First-principles data

r2SCAN+rVV10 predicts that TlAcSn$_{2}$Cl$_{8}$ [P-1] has a mean atomic volume of 27.3 Å³ per atom. r2SCAN gives Sr$_{2}$Al$_{2}$SiO$_{7}$ [P2$_{1}$] a m$_{e}$* of 0.45 m_0. HSE06 predicts that a vacancy on the Ta sublattice (VTa) in TaRuSb [F-43m] has a (+/2-) thermodynamic transition level above the valence band edge of 0.69 eV, a (+/2-) thermodynamic transition level below the conduction band edge of 0.61 eV, a (2-/3-) thermodynamic transition level above the valence band edge of 0.88 eV and a (2-/3-) thermodynamic transition level below the conduction band edge of 0.42 eV. r2SCAN gives CsNa$_{2}$Cu$_{3}$P$_{2}$ [R-3m] an energy above the convex hull of 0.0 meV/atom, a cohesive energy (E$_{coh}$) of 3.06 eV atom⁻¹ and a mass density of 3.94 g cm⁻³. HSE06 predicts that LiPm$_{2}$FeO$_{6}$ [R-3] (remark: 4f levels left out) has a calculated E$_{g}$ of 2.65 eV. r2SCAN gives LuBiO$_{3}$ [Pnma] an E(VB) − E(VB−1) of 0.22 eV. r2SCAN gives GdPdP [P6$_{3}$/mmc] a net spin moment of 2.36 μB/atom. DD-RSH-CAM predicts that Se vacancy in Be2TeSe [I-42d] has a (2+/+) thermodynamic transition level above the valence band edge of 1.66 eV, a (2+/+) thermodynamic transition level below the conduction band edge of 1.61 eV, a (+/0) thermodynamic transition level above the valence band edge of 1.73 eV, a donor ionization energy (+/0) of 1.54 eV, a (0/2-) thermodynamic transition level above the valence band edge of 2.78 eV and a (0/2-) thermodynamic transition level below the conduction band edge of 0.50 eV.